With LDA, we obtain for CoW [Pm-3m, cubic] (remark: not the ground state) a density of states within about 0.2 eV of the Fermi energy of 1.728 states/eV per atom, an average electron speed at the Fermi level of 3.598 10⁵ m/s, a largest atomic spin magnetic moment of 0.000 μB and a degree of spin polarisation around EF of -41.14 %.